First-principles data

* monoclinic WVSiGe₃ [Cm]: PET-OMAD-S (machine-learned potential) unit cell volume (12 atoms) 169.9 Å³
* monoclinic Hf₂ZrSe₆ [C2/m]: MACE-MPA-0+D3(BJ) (machine-learned potential) unit cell volume 434.0 Å³, number of formula units Z 2, volume per atom 24.11 Å³
* monoclinic As₂Sb₂S₃Te₃ [P2/m]: rev-vdW-DF2 unit cell volume 260.9 Å³, number of formula units Z 1
* monoclinic BaGa₂O₄ [Cc]: MACE-MPA-0 (machine-learned potential) unit cell volume 463.0 Å³, number of atoms in the cell 28, volume per atom 16.53 Å³
* hexagonal MgZnTe₂ [P6₃mc]: DFT-PBEsol unit cell volume 245.1 Å³, number of formula units Z 2, volume per atom 30.63 Å³
* tetragonal KBiF₄ [P4/mmm]: DFT-HSE06 unit cell volume 99.52 Å³, number of atoms in the cell 6, volume per atom 16.59 Å³
* hexagonal Zr₃In [P6₃/mmc]: DFT-r2SCAN unit cell volume (8 atoms) 179.6 Å³
* Th3GeSi [Cmmm]: DFT-r2SCAN unit cell volume 523.0 Å³, number of atoms in the cell 20
* orthorhombic SrCo₂Ga [Pmmn]: DFT-r2SCAN unit cell volume 162.0 Å³, number of formula units Z 2
* Cs6OCl4 [R-3c]: DFT-r2SCAN unit cell volume (hexagonal axes) 2579 Å³, number of atoms in the cell 66
* SiC3O8 [C2]: DFT-r2SCAN unit cell volume (Z = 2) 206.3 Å³, volume per atom 8.596 Å³
* rhombohedral KRb₂Cu₃AsP [R3m]: r²SCAN+D3(BJ)-ATM unit cell volume (hexagonal axes, Z = 3) 607.0 Å³
* Na3Ca2NpS6 [C2/m]: DFT-r2SCAN unit cell volume 549.6 Å³, number of formula units Z 2, volume per atom 22.90 Å³
* tetragonal IrPtAg₃Al₅ [P4mm]: MACE-MPA-0 (machine-learned potential) unit cell volume (10 atoms) 156.2 Å³
* LaTiSbO6 [P312]: r²SCANh unit cell volume 121.8 Å³, number of atoms in the cell 9, volume per atom 13.53 Å³
* monoclinic BaPbO₂ [C2/c]: vdW-DF-cx unit cell volume 311.5 Å³, number of atoms in the cell 16